DFT results

* NaV2O5 in Pmmn: DFT (PBEsol) cell volume V (16 atoms) 195.7 Å³
* monoclinic TiNbCo16 intermetallic in C2/m: r2SCAN meta-GGA (remark: doubtful) cell volume (36 atoms) 409.2 Å³
* orthorhombic ordered Cd0.5Hg0.25Zn0.25S in Amm2: Stillinger-Weber (force field) unit cell volume 377.7 Å³, number of atoms in the cell 16
* LaAg8Al7O16 in R-3m: r2SCAN meta-GGA cell volume V (hexagonal axes, Z = 3) 1150 Å³
* orthorhombic Cu5Hg2Al intermetallic in Fmmm: HISS unit cell volume (32 atoms) 460.6 Å³, volume per atom 14.39 Å³
* orthorhombic TiNbMo2 intermetallic in Imm2: PET-OMat-S (machine-learned potential) unit-cell volume 132.0 Å³, number of atoms in the cell 8, volume per atom 16.50 Å³
* frohbergite (iron ditelluride): DFT (PBEsol) unit-cell volume (6 atoms) 122.2 Å³
* monoclinic hafnium zirconium iodide HfZrI4 in P21/m: r2SCAN+rVV10 unit cell volume 381.2 Å³, number of formula units Z 2
* CaMnSiO4 in Pnma: r2SCAN+U unit-cell volume (Z = 4) 358.4 Å³
* cubic TaMoNiAl intermetallic in F-43m: rMS-RPBEl unit cell volume 234.7 Å³, number of atoms in the cell 16
* monoclinic copper mercury indium selenide CuHg2InSe4 in Cm: DFT (PBEsol) unit cell volume (16 atoms) 422.8 Å³
* xenotime-type holmium arsenate: DFT (PBEsol) conventional cell volume (Z = 4) 312.8 Å³